At the r2SCAN+U level, Ti3O5 (P1) shows a cell volume of 189.4 Å³ and a number of formula units Z of 2.
At the HSE06 level, Ba3Sr3Ir3Al2Ga (Cm) shows a cell volume (Z = 2) of 843.4 Å³.
At the PET-OMat-S (machine-learned potential) level, Sr2Ti2Sb2OF2 (I4/mmm) shows a cell volume of 364.3 Å³, a number of formula units Z of 2 and a volume per atom of 20.24 Å³.
According to r2SCAN+rVV10, Nb2Se (P4/nmm) has a cell volume (Z = 2) of 114.1 Å³.